Compound, Space group, Method, Result
Mo4N3, I4/mmm, DFT (PBEsol), volume of the conventional unit cell (Z = 2) 150.5 Å³
triclinic C₈H₁₆N₂O₈S₂, P1̄, HSE06+D3, volume of the conventional unit cell 326.0 Å³; number of formula units Z 1
tetragonal VScSi, P4/nmm, DFT (r2SCAN), volume of the conventional unit cell (Z = 2) 99.42 Å³; volume per atom 16.57 Å³
monoclinic MoTaO₅, C2/c, r²SCAN+U, volume of the conventional unit cell 339.4 Å³; number of formula units Z 4; volume per atom 12.12 Å³
orthorhombic Bi₂NiSrBa₄, Pbam, r²SCAN+rVV10, volume of the conventional unit cell (16 atoms) 628.6 Å³
cubic BiTlMg, F4̄3m, DFT (r2SCAN), volume of the conventional unit cell 361.5 Å³; number of formula units Z 4
triclinic Hg₄CaCs₇Ge₄Te₁₆, P1, HSEsol, volume of the conventional unit cell (Z = 1) 1173 Å³
orthorhombic NiNb₄, Fmmm, DFT (LDA), volume of the conventional unit cell (20 atoms) 315.4 Å³